Simulation summary

r2SCAN+U+rVV10 run on Cr₃SeI₄Cl₃ (space group P3m1, #156) finished: formation enthalpy = -0.86 eV atom⁻¹
MACE-MPA-0 (machine-learned potential) run on Sr₂RhMnN (space group P4/mmm, #123) finished: compression modulus = 50 GPa
DFT (r2SCAN) run on K₂Mg₂TeO₆ (space group C2/m, #12) finished: V/N = 13.8 Å³/atom
r2SCAN+rVV10 run on Ag₂Bi₂US₆ (space group C2/m, #12) finished: average electron effective mass = 2.40 m_e
r2SCAN+rVV10 run on amorphous 41.4HfO₂–14.9La₂O₃–29.9SiO₂–13.8TiO₂ (mol%) (remark: a learned potential made the glass; this method failed its lab check; its conductivities tend to be low) finished: thermal conductivity at 600 K from Allen-Feldman theory = 0.793 W m-1 K-1
r2SCAN+rVV10 run on Cs₂MgPu₂Se₆ (space group C2/m, #12) finished: average Bader volume of Cs = 38.4 Å3, average Bader volume of Mg = 6.5 Å3, average Bader volume of Pu = 19.9 Å3, average Bader volume of Se = 38.0 Å3
SCAN run on Na₂H₄InO₄I (space group P4/nmm, #129) finished: hole conductivity effective mass (directional harmonic mean) = 1.382 m_e
DFT (r2SCAN) run on ScTi₂Cu₄ (space group I4/mmm, #139), (1 0 1) slab, terminated by Cu over Ti finished: outward displacement of the outermost Cu atoms relative to the slab centre = -0.12 angstrom
DFT (r2SCAN) run on BaAl₁₂O₁₉ (space group P6₃mc, #186) finished: Debye-averaged speed of sound = 6.07 km/s, fastest elastic wave speed in any crystal direction = 10.19 km/s, min. single-crystal sound speed (all directions) = 5.11 km/s, characteristic acoustic impedance of the polycrystalline material = 39.9 MRayl, minimum lattice thermal conductivity at 300 K (Cahill model) = 1.67 W m-1 K-1
DFT (PBEsol) run on BaAuZn₂Si (space group I4mm, #107) finished: second-order elastic constant C33 = 105.7 GPa, second-order elastic constant C44 = 43.41 GPa, Poisson's ratio νH in the Hill approximation = 0.298, longitudinal sound speed in the polycrystalline material = 3.877 km/s, vt (polycrystal) = 2.080 km/s, Debye temperature from elastic constants = 251.8 K
DFT (PBEsol) run on CaIn₂CdCl₆ (space group R3, #146) finished: arithmetic mean of the Voigt and Reuss shear moduli = 7.80 GPa, modulus of elasticity (Hill average) = 21.33 GPa, second-order elastic constant C11 = 44.55 GPa, second-order elastic constant C12 = 31.86 GPa, second-order elastic constant C13 = 20.49 GPa
DFT (r2SCAN) run on SrCu2O4 (space group I41/a) finished: electron polaron coupling constant α = 1.82, polaron binding energy for electrons = 77 meV, electron effective mass including polaronic renormalisation = 8.1 m_e, mean longitudinal optical phonon energy = 41 meV
DFT (r2SCAN) run on PrGaO₃ (space group Pnma, #62), (1 0 0) slab, terminated by 2 O over Pr, from the bulk band edges (remark: 4f levels left out) finished: valence band maximum below the vacuum level = 6.88 eV
hybrid DFT (HSE06) run on Cs3LiPu2Cl9 (space group P-3m1) finished: calculated band gap in one spin channel = 6.64 eV
DFT (r2SCAN) run on Ba₃Nb₂O₂(PO₄)₄ (space group P1̄, #2), at 300 K finished: phonon thermal conductivity = 0.89 W m-1 K-1, lattice contribution to thermal conductivity in the isotopically pure limit = 0.89 W m-1 K-1, phonon thermal conductivity for a grain size of 100 nm = 0.84 W m-1 K-1, phonon thermal diffusivity = 0.48 mm²/s, volumetric specific heat at constant volume = 1.87 MJ/(m³ K), heat-capacity-weighted phonon–phonon linewidth in per cent of frequency = 5.7
RPA@r2SCAN run on V₄N (space group Cmmm, #65) finished: formation enthalpy = -0.57 eV atom⁻¹
hybrid DFT (HSE06) run on Pb₃SnSeTe₂S (space group Pmm2, #25), Pmm2 order with 62% unlike pairs finished: V/N = 31.9 Å³/atom
r2SCAN+rVV10 with HSE06 band edges run on chalcopyrite CuGaTe₂ (space group I4̄2d, #122), tellurium monovacancy, in the growth that favours it most (remark: further charges may be stable) finished: ΔEf(q = +2) with the Fermi energy at the VBM = 2.47 eV, ΔEf(q = -2) with the Fermi energy at the VBM = 3.78 eV
DFT (PBEsol) run on Li₂MnSnSe₄ (space group I4̄, #82), +1.5% biaxial strain in the (001) plane finished: magnetic moment = 0.00 μB/atom
DFT (r2SCAN) run on Li₂MgGeSe₄ (space group Pmn2₁, #31) finished: distance to the convex hull = 0.0 meV atom⁻¹, cohesive energy Ec = 3.41 eV atom⁻¹, mass density = 3.65 g/cm3; vs measured: Li2MgGeSe4 (orthorhombic): density = 3.686 g/cm³ (single crystal, 153 K, calculated from X-ray cell)
DFT (r2SCAN) run on Mn2PtN (space group Pmmn) finished: ρλ figure of merit along the worst transport axis = 32.6 ×10⁻¹⁶ Ω m²
r2SCAN+U+rVV10 run on Ni(NH2SO3)2·4H2O (space group P-1) finished: average electron effective mass = 29.00 m_e
G0W0@r2SCAN run on MgZn3 (space group Pm-3m) finished: G0W0 electron lifetime at 2 eV = 11.5 fs, G₀W₀ IMFP for 2 eV electrons = 16.3 nm, G₀W₀ IMFP for 5 eV electrons = 4.4 nm, G0W0 hole lifetime at 2 eV = 9.6 fs, G0W0 hole inelastic mean free path at 2 eV = 12.9 nm
DFT (r2SCAN) run on anatase HfO2 (space group I41/amd), at 600 K finished: median vg (heat carriers, highest-κ direction) = 2.2 km/s, median lifetime of the phonons responsible for heat conduction along the easiest heat-flow direction = 4.6 ps